PBE predicts that InB3P4 in P-43m has a cell volume V of 119.9 Å³, a number of atoms in the cell of 8 and a volume per atom of 14.98 Å³.

r²SCAN predicts that CaLa3InSnGe4 in Pm has a unit cell volume (10 atoms) of 260.9 Å³.

r2SCAN+rVV10 gives C<sub>6</sub>H<sub>12</sub>N<sub>2</sub>S<sub>4</sub> in C2/m a unit cell volume of 517.9 Å³ and a number of atoms in the cell of 48.

r2SCAN+rVV10 predicts that Sn5Te7 in P-3m1 has a unit cell volume of 380.4 Å³ and a number of atoms in the cell of 12.

PBEsol+D3(BJ) predicts that Hg4S2SeTe in Cm has a unit cell volume of 438.1 Å³ and a number of atoms in the cell of 16.

MACE-MPA-0 (machine-learned potential) predicts that Mg<sub>2</sub>Ni<sub>4</sub>C in I4<sub>1</sub>/amd has a conventional cell volume (Z = 4) of 332.8 Å³ and a volume per atom of 11.89 Å³.

PET-OMAD-S (machine-learned potential) gives hcp palladium in P6<sub>3</sub>/mmc a volume of the conventional unit cell (2 atoms) of 29.19 Å³ and a volume per atom of 14.60 Å³.

WC predicts that HfV in P-6m2 has a cell volume of 35.93 Å³ and a number of formula units Z of 1.

PBEsol gives K2YO6Cl in Fm-3m a unit cell volume (40 atoms) of 476.5 Å³ and a volume per atom of 11.91 Å³.

r²SCAN gives Na<sub>3</sub>Sr(CO<sub>3</sub>)(PO<sub>4</sub>) in P2<sub>1</sub> a cell volume V (Z = 2) of 329.7 Å³.

HSE06 gives BaLa<sub>2</sub>O<sub>4</sub> in Fd-3m a volume of the unit cell (56 atoms) of 1146 Å³.

r²SCAN gives LiBa<sub>2</sub>InO<sub>4</sub> in I-4 a unit cell volume (16 atoms) of 268.8 Å³.

EAM (force field) gives CoCu3 in Pmmm a unit cell volume (4 atoms) of 46.61 Å³ and a volume per atom of 11.65 Å³.

PBEsol gives Sn<sub>2</sub>GePb<sub>2</sub> in R-3m a cell volume V (hexagonal axes) of 1042 Å³ and a number of atoms in the cell of 30.

PBEsol gives LaZrPO6 in P312 a unit cell volume (9 atoms) of 113.5 Å³ and a volume per atom of 12.61 Å³.

r2SCAN+D3(BJ) predicts that In<sub>7</sub>AlP<sub>8</sub> in Amm2 has a conventional cell volume of 790.1 Å³ and a number of formula units Z of 2.